First-principles data

With MACE-MPA-0 (machine-learned potential), we obtain for Sr2Mn3As2O2 (I-4m2) a lowest ω_opt(Γ) (< 0 if imaginary) of 80.17 cm-1.

Calculations on HgZn3S2Se2 (Pmm2) with GGA-PBEsol (remark: without LO-TO splitting) yield a top zone-centre optical mode of 299 cm-1.

With r²SCAN, we obtain for BaGdO2 (R-3m) a r.m.s. amplitude of thermal vibration of Ba along the c-axis at T = 298 K of 0.078 angstrom, a √⟨u_⊥c²⟩ of Ba at 298 K of 0.077 angstrom, a r.m.s. amplitude of thermal vibration of Gd along the c-axis at T = 298 K of 0.079 angstrom, a √⟨u_⊥c²⟩ of Gd at 298 K of 0.063 angstrom, a r.m.s. amplitude of thermal vibration of O along the c-axis at T = 298 K of 0.083 angstrom and a √⟨u_⊥c²⟩ of O at 298 K of 0.083 angstrom.

With r²SCAN+rVV10, we obtain for La6NiSb2 (P-62m) a Drude plasma frequency of 1.66 eV, a Fermi velocity v_F (rms) of 2.04 ×10⁵ m/s, a product of electrical resistivity ρ and carrier mean free path λ of 39.2 ×10⁻¹⁶ Ω m², a lowest plasma frequency ω_p of 1.51 eV, an ω_p,max of 1.94 eV and a resistivity × MFP along the best axis of 30.5 ×10⁻¹⁶ Ω m².